- Sr$_4$CuCoN$_4$ (C2/m): GGA-PBEsol conventional cell volume 352.9 Å³, number of atoms in the cell 20, volume per atom 17.64 Å³